Simulation summary

As2 Ba3 Sb4 Sr3 (P-62m) was studied in r2SCAN+rVV10, where its electrons per atom (filled shells, As 4s) equals 1.8, its band centre from the valence band top (filled shells, As 4s) equals -9.96 eV, its electrons per atom (filled shells, As 4p) equals 4.5 and its band centre from the valence band top (filled shells, As 4p) equals -1.88 eV.
KBiW2O8 (C2/c) was studied in DFT-r2SCAN, where its highest phonon frequency equals 940 cm-1, its highest longitudinal phonon frequency at gamma equals 935 cm-1, its mean phonon frequency equals 345 cm-1, its Debye temperature of the mean phonon frequency equals 662 K, its widest phonon gap equals 42 cm-1 and its zero point energy equals 64.2 meV/atom.
Au1 Ba1 La1 Se3 (P21/m) was studied in DFT-HSE06, where its calculated least direct gap equals 1.44 eV, its calculated band gap with spin-orbit coupling equals 1.37 eV and its calculated least direct gap with spin-orbit coupling equals 1.41 eV.
Electrons as charge carriers in rubidium fluoroberyllate (Rb2BeF4) (Pnma) was studied in HSE06 with spin–orbit coupling, where its Seebeck coefficient at 900 K (doping 1e+18 per cm³) equals -548 μV/K, its Seebeck coefficient at 900 K (doping 1e+19 per cm³) equals -352 μV/K and its Seebeck coefficient at 900 K (doping 1e+20 per cm³) equals -168 μV/K.
Al1 Hf4 P1 (I422) was studied in SevenNet-0 (machine-learned potential), where its lowest optical phonon at the zone centre (negative if imaginary) equals 74.94 cm⁻¹.
A randomly substituted solid solution of (Gd0.125La0.875)2Sn2O7 (Fd-3m) was studied in DFT-r2SCAN, where its mixing energy equals 0.6 meV/atom, its interaction parameter equals 0.029 eV per shared site, its net spin moment equals 0.00 μB/atom, its density equals 6.86 g/cm³ and its volume above Vegard's law equals 0.0 %.
Within r2SCAN+U, Bi1 Fe2 O6 Y1 (R3) is found to have a vibrational free energy (50 K) of 58 meV/atom, a vibrational free energy (100 K) of 56 meV/atom, a vibrational free energy (200 K) of 46 meV/atom, a vibrational free energy (298 K) of 27 meV/atom, a vibrational free energy (600 K) of -67 meV/atom and a vibrational free energy (1000 K) of -248 meV/atom.
Within r2SCAN+SOC, barium titanium trisulfide (BaTiS3) (Cmmm) is found to have an energy of formation of -1.90 eV per atom.
Within DFT-PBEsol, Cd5 Hg1 S6 (P31m) (remark: without LO-TO splitting) is found to have a top optical phonon of 296 cm⁻¹.
Within r2SCAN+rVV10, mercury(II) fluoride (HgF2) (Fm-3m) is found to have a net moment of 0.00 μB per atom.
Within r2SCAN with spin–orbit coupling, Cl2 Hf1 O6 P2 (P-3m1) is found to have a valence spin splitting of 0.00 meV, a valence spin splitting coefficient α of 0.00 eV Å, a conduction spin splitting of 0.00 meV and a conduction spin splitting coefficient α of 0.00 eV Å.
Within DFT-r2SCAN, Fe2 S2 Tl1 (Cmcm) is found to have an elastic constant (C44) of 16.2 GPa, an elastic constant (C55) of 23.2 GPa and an elastic constant (C66) of 17.2 GPa.
A neutral zirconium vacancy in C1 N2 Zr6 (P-31m) (calculated in a cell of 27 atoms) was studied in TM, where its density of states within about 0.4 eV of the Fermi level equals 0.793 states/eV per atom.
Within HSE06+D3(BJ), As2 B2 N1 Sb1 (Imm2) (2 GPa) is found to have a density of states within about 0.2 eV of the Fermi level of 0.166 states/eV per atom.
The (001) surface of CuTiSn2S5 (Cmc21) (ending in SnS over S) was studied in r2SCAN+rVV10, where its work function equals 4.83 eV.
LaCuW2O8 (P-1) was studied in r2SCAN shifted to the HSE06 gap, where its refractive index at 589 nm (at 32° from c) equals 2.17, its refractive index at 589 nm (at 19° from b) equals 2.33 and its refractive index at 589 nm (at 22° from a) equals 2.43.